DFT results

La₄Ni₈AgHgSb₆ in I-42m by SevenNet-0 (machine-learned potential) => volume per atom 20 Å³/atom
Mg₅InAl₂ in I4/mcm by r2SCAN meta-GGA => partial DOS of In 5s states at EF per eV and In atom 0.061, partial DOS of In 5p states at EF per eV and In atom 0.57, partial DOS of Al 3p states at EF per eV and Al atom 0.63
Ni6In2N in P4/mmm by r2SCAN meta-GGA (remark: metallic, and in good metals electrons carry most of the heat) => bulk modulus divided by modulus of rigidity 2.80, longitudinal speed of sound 5.35 km s⁻¹, sound velocity vT (shear mode) 2.63 km s⁻¹, Debye sound velocity vD 2.96 km s⁻¹, Debye temperature θD 385 K, κL,min 1.1 W/m·K
Cd₂ZnBeSe₄ in Pmn2₁ by r2SCAN meta-GGA => bulk elastic modulus 60 GPa
Ca2Cu(PO4)2 in P-1 by r²SCAN + SOC => magnetic anisotropy energy (MAE) 0.0083 meV per magnetic atom, spin magnetization μ₀M 0.07 T
Hf₃TaGa₂ in Fmm2 by r2SCAN meta-GGA => modulus of rigidity 89.0 GPa, E-modulus 221 GPa, Poisson's ratio ν 0.24, crystal density 12.6 g/cm3, bulk modulus B 143 GPa, A^U 0.13
Mg2ScTaO6 in R3 by r2SCAN meta-GGA => electronic part of the relative permittivity (εel) 4.01, minimum optical phonon frequency at q = 0 197 1/cm, highest Γ-point phonon frequency including LO–TO splitting 797 1/cm
LiDyP₄O₁₂ in C2/c by r2SCAN meta-GGA => rms displacement of P along the a axis at 298 K 0.074 Å, RMS atomic displacement (P, b axis, 298 K) 0.075 Å, u_rms of P along c at 298 K 0.078 Å, rms displacement of O along the a axis at 298 K 0.100 Å, RMS atomic displacement (O, b axis, 298 K) 0.097 Å, u_rms of O along c at 298 K 0.099 Å